Calculated properties

| Formula | Space group | Theory | Bulk modulus B0 [GPa] |
|---|---|---|---|
| Al4Ca2MgPt3 | P-4m2 | r2SCAN | 94 |
| O12Ta2Y5 | C2/m | PBEsol | 164 |
| ZnInGaTe2Se2 | P1 | r²SCAN+rVV10 | 37 |
| cerium triformate | R3m | r²SCAN+U | 78 |
| zircon-type ytterbium orthoarsenate | - | MACE-MPA-0 (machine-learned potential) | 87 |
| Ti3Pd2In3 | Immm | r2SCAN | 116 |
| Cd2SeTe3Zn2 | C2 | PBEsol | 48 |
| BaBr5ClPb2 | Cm | PBEsol | 20 |